## wurtzite CdTe (P63mc)
GGA-PBEsol results
volume of the unit cell: 137.5 Å³
number of formula units Z: 2

## RuSiTi (P-62m, No. 189)
SG4 results
volume of the unit cell: 125.7 Å³
number of atoms in the cell: 9

## AgAuY (I4mm, No. 107)
r²SCAN results
volume of the unit cell: 126.0 Å³
number of formula units Z: 2
volume per atom: 21.00 Å³

## CHf4N (Cmmm, No. 65)
r²SCAN results
volume of the unit cell: 188.7 Å³
number of atoms in the cell: 12

## AgAlSc4Se8 (P-42m, No. 111)
GGA-PBEsol results
volume of the unit cell (14 atoms): 384.3 Å³

## GaN6Y5 (P2/m, No. 10)
HSE results
volume of the unit cell (Z = 1): 165.4 Å³
volume per atom: 13.79 Å³

## S2SnTa (P-6m2, No. 187)
r²SCAN results
volume of the unit cell: 84.00 Å³
number of atoms in the cell: 4
volume per atom: 21.00 Å³

## InLiTe2 (P3m1, No. 156)
GGA-PBEsol results
volume of the unit cell (4 atoms): 127.9 Å³

## AlLaN3Sc (I4mm, No. 107)
PET-OMat-S (machine-learned potential) results
volume of the unit cell: 160.8 Å³
number of atoms in the cell: 12

## H2NPZn2 (Cm, No. 8)
r²SCAN results
volume of the unit cell (12 atoms): 159.4 Å³

## Mo2SSe3 (P3m1, No. 156)
DFT-LDA results
volume of the unit cell: 113.7 Å³
number of formula units Z: 1
volume per atom: 18.95 Å³

## Ag2Cu21Ir (P2/m, No. 10)
PET-MAD-S 1.6 (machine-learned potential) results
volume of the unit cell: 290.9 Å³
number of formula units Z: 1
volume per atom: 12.12 Å³

## In3VO6 (R-3)
r²SCANh results
volume of the unit cell (hexagonal axes): 736.2 Å³
number of formula units Z: 6

## BeHg2S3 (Cmc21)
optPBE-vdW results
volume of the unit cell (Z = 4): 531.3 Å³

## Cl5In2Pr (Pnma, No. 62)
r²SCAN+rVV10 results
volume of the unit cell (32 atoms): 886.4 Å³

## HfTe6TiZr (R3, No. 146)
DFT-LDA results
volume of the unit cell (hexagonal axes): 732.1 Å³
number of atoms in the cell: 27
volume per atom: 27.12 Å³

## LaY3Si4 (Amm2)
MACE-MPA-0 (machine-learned potential) results
volume of the unit cell (16 atoms): 364.1 Å³

## H3NO4 (R3, No. 146)
r²SCAN+D3 results
volume of the unit cell (hexagonal axes, 24 atoms): 216.5 Å³

## BIr3Li3Zr2 (R3m, No. 160)
PET-OMat-S (machine-learned potential) results
volume of the unit cell (hexagonal axes): 382.3 Å³
number of formula units Z: 3

## Ga4Ge4STe3 (Pm, No. 6)
r²SCAN+rVV10 results
volume of the unit cell: 317.5 Å³
number of atoms in the cell: 12

## MgSiZn (P6_3/mmc, No. 194)
GGA-PBEsol results
volume of the unit cell (Z = 2): 105.1 Å³

## AlIn6P7 (R3m, No. 160)
r²SCAN results
volume of the unit cell (hexagonal axes, 42 atoms): 1049 Å³
volume per atom: 24.97 Å³

## HLa2N3Ti (Immm, No. 71)
r²SCAN results
volume of the unit cell (14 atoms): 192.2 Å³
volume per atom: 13.73 Å³

## Ag2Ba2Te5W (P-1, No. 2)
r²SCAN results
volume of the unit cell: 2659 Å³
number of formula units Z: 8